DFT results

MGGAC run on Li3YAs2 (space group P-3m1), constrained to the Li3AcAs2 lattice finished: effective mass of electrons = 0.45 m_e